Calculated properties

Task: estimate the r2SCAN result for Eu$_{2}$NiH$_{6}$ (No. 139).
Answer: total magnetic moment 13.79 μB per formula unit

Task: estimate the r²SCAN+rVV10 result for NaIn$_{3}$Se$_{3}$ (No. 58).
Answer: net moment 0.00 μB/formula unit

Task: estimate the r2SCAN result for FeIr$_{3}$ (No. 139).
Answer: magnetic moment per formula unit 3.54 μB

Q: What does r2SCAN give for CoMnNi$_{4}$ (No. 6) (remark: another spin order may be lower)?
A: The magnetic moment is 8.23 μB per formula unit.

Q: What does vdW-DF-cx give for FeIrAl$_{2}$ (No. 225)?
A: The magnetic moment per formula unit is 0.21 μB.

Task: estimate the r2SCAN result for lead(II) metavanadate (No. 12).
Answer: magnetic moment 0.00 μB per formula unit

Task: estimate the r2SCAN result for TiTa$_{4}$ (No. 166).
Answer: net magnetic moment 0.49 μB per formula unit

Q: What does r²SCAN+rVV10 give for Gd2CF2 (P-3m1)?
A: The net magnetic moment is 0.00 μB/formula unit.

Q: What does r²SCAN+U give for Sr$_{2}$FePdO$_{6}$ (No. 14)?
A: The net magnetic moment is 0.00 μB/formula unit.

Q: What does LDA (VWN) give for CoNiCu2 (Imm2) (remark: another spin order may be lower)?
A: The magnetic moment is 1.82 μB per formula unit.

Q: What does PBEsol give for Nb$_{2}$Mn$_{3}$Al (No. 194) (remark: other calculations of this phase find no net moment)?
A: The total magnetic moment per formula unit is 1.77 μB.

Q: What does LDA give for MnPd$_{4}$Cu$_{3}$Ni (No. 42) (remark: another spin order may be lower)?
A: The net magnetic moment is 4.55 μB/formula unit.

Task: estimate the r²SCAN+rVV10 result for Ba$_{2}$NiPaS$_{5}$ (No. 36).
Answer: total magnetic moment 0.00 μB per formula unit

Task: estimate the r2SCAN result for aluminium nitride (No. 216).
Answer: net magnetic moment 0.00 μB/formula unit

Task: estimate the r2SCAN result for Rb$_{3}$Mg$_{2}$H$_{7}$ (No. 139).
Answer: net magnetic moment 0.00 μB/formula unit

Q: What does rVV10 give for SO4 (C2/c) (remark: another spin order may be lower)?
A: The net magnetic moment is 2.0 μB/formula unit.

Q: What does PBE give for BaMnPBi (No. 139) (remark: not the ground state)?
A: The net magnetic moment per formula unit is 3.73 μB.

Q: What does PBEsol+SOC give for EuCa2Zn2 (Cmmm) (remark: another spin order may be lower)?
A: The net magnetic moment is 7.48 μB per formula unit.

Q: What does r²SCAN+rVV10 give for BaIn$_{2}$Al$_{4}$Se$_{8}$ (No. 89)?
A: The net magnetic moment is 0.00 μB per formula unit.

Q: What does r2SCAN give for TiNiB$_{3}$ (No. 63)?
A: The magnetic moment per formula unit is 0.32 μB.

Q: What does r2SCAN give for Pd$_{2}$Te (No. 129)?
A: The net magnetic moment is 0.00 μB/formula unit.

Q: What does r²SCAN+U give for Ca$_{4}$Mn$_{3}$SbO$_{12}$ (No. 2)?
A: The magnetic moment per formula unit is 10.0 μB.

Task: estimate the r2SCAN result for Sr$_{4}$PNI$_{2}$ (No. 10).
Answer: net magnetic moment per formula unit 0.00 μB

Task: estimate the HISS result for 1T-manganese diselenide.
Answer: net magnetic moment 3.0 μB/formula unit

Task: estimate the rev-vdW-DF2 result for PrNdTe (No. 139) (remark: 4f moments left out).
Answer: total spin moment per formula unit 0.00 μB

Q: What does HSE06 give for Ba3CdSi2 (P21/c)?
A: The net magnetic moment is 0.00 μB/formula unit.

Task: estimate the r²SCAN+U result for Sr$_{2}$NiRhO$_{6}$ (No. 14).
Answer: magnetic moment 0.00 μB/formula unit

Q: What does PBEsol give for NiSi$_{4}$ (No. 160)?
A: The net magnetic moment is 0.00 μB/formula unit.

Task: estimate the r²SCAN+rVV10 result for K$_{2}$SnS$_{2}$ (No. 11).
Answer: total spin moment 0.00 μB per formula unit

Q: What does r²SCAN+rVV10 give for Y$_{4}$MgS$_{2}$ (No. 63)?
A: The total magnetic moment per formula unit is 0.50 μB.

Task: estimate the PBE result for VTaSe$_{4}$ (No. 65) (remark: another spin order may be lower).
Answer: net magnetic moment 1.74 μB per formula unit

Task: estimate the WC result for DyZnSi (No. 187) (remark: another spin order may be lower).
Answer: total magnetic moment 4.83 μB/formula unit